DFT results

Q: What does r²SCAN+rVV10 give for CsCl-type RhIn?
A: The cell volume (Z = 1) is 32.73 Å³ and the volume per atom is 16.36 Å³.

Q: What does DFT-r2SCAN give for erbium platinum silicide (ErPtSi) (Pnma)?
A: The volume of the unit cell is 217.6 Å³, the number of atoms in the cell is 12 and the volume per atom is 18.13 Å³.

Q: What does DFT-r2SCAN give for defect chalcopyrite zinc gallium telluride (I4̄)?
A: The unit-cell volume (14 atoms) is 431.1 Å³.

Q: What does vdW-DF3-opt2 give for rutile ZnF2 (P42/mnm)?
A: The unit cell volume is 70.68 Å³ and the number of formula units Z is 2.

Task: estimate the DFT-r2SCAN result for ThCuAl intermetallic (P6̄2m).
Answer: unit-cell volume (Z = 3) 185.1 Å³ and volume per atom 20.57 Å³

Q: What does DFT-PBEsol give for ordered Pt₂Si₀.₅Ge₀.₅ (P6̄m2)?
A: The conventional cell volume (6 atoms) is 89.37 Å³ and the volume per atom is 14.90 Å³.

Q: What does DFT-r2SCAN give for ScGa₆ intermetallic (P4/nbm)?
A: The unit cell volume is 251.4 Å³ and the number of atoms in the cell is 14.

Task: estimate the DFT-r2SCAN result for half-Heusler LiCdAs.
Answer: unit cell volume (Z = 4) 247.4 Å³ and volume per atom 20.62 Å³

Task: estimate the DFT (LDA) result for Pb₇S₃Se₄ (R3m).
Answer: unit cell volume (hexagonal axes) 1089 Å³ and number of atoms in the cell 42

Task: estimate the PET-OMat-S (machine-learned potential) result for Fe₂Ni₃Ag intermetallic (P4/mmm).
Answer: unit cell volume 73.59 Å³ and number of formula units Z 1

Task: estimate the DFT-PBEsol result for La₃Mg₄Sn₄ intermetallic (Immm).
Answer: volume of the unit cell 579.5 Å³, number of formula units Z 2 and volume per atom 26.34 Å³

Q: What does DFT-HSE06 give for Ir2Ru (Immm)?
A: The conventional cell volume (6 atoms) is 82.31 Å³.